DFT results

With r²SCAN+U, we obtain for NiKPO4 (#33) an effective hole mass along the crystallographic c axis of 7.1 m₀, a hole effective mass along b of 12 m₀ and an a-axis hole mass mh,a of 19 m₀.

With r²SCAN, we obtain for Mo4V3Ta2 (#12) a V–Mo nearest-neighbor distance of 2.60 Å, a shortest Mo–Mo distance of 2.65 Å and a Ta–Mo nearest-neighbor distance of 2.68 Å.

With r²SCAN+rVV10 with HSE06 band edges, we obtain for S(Bi) in β-BiKS2 (remark: further charges may be stable) a free-to-bound emission linewidth at 300 K (electron capture in charge state 0) of 0.42 eV.

Calculations on MoMnSr2O6 (#14) with r²SCAN yield a ΔHf of -2.68 eV per atom.

Calculations on GaCu2Rh (#123) (+2% uniaxial strain along [110]) with SevenNet-0 (machine-learned potential) yield a lowest q = 0 optical phonon frequency ν_opt (minus sign if imaginary) of 106.2 cm-1.

With r²SCAN, we obtain for GaNbTiC (#186) a ΔHf of -0.79 eV per atom.

With r²SCAN, we obtain for Pd5ScLaSi2 (#123) (remark: metallic, and in good metals electrons carry most of the heat) a ratio of bulk to shear moduli (K/G) of 3.12, a compressional wave velocity of 4.77 km/s, a transverse elastic wave velocity vt of 2.26 km/s, an average elastic wave velocity vm of 2.54 km/s, a T_Debye of 293 K and a minimal lattice thermal conductivity (k_min) of 0.77 W/m·K.

With r²SCAN, we obtain for Al8Cu3NiRu4 (#38) a ΔHf of -0.61 eV per atom.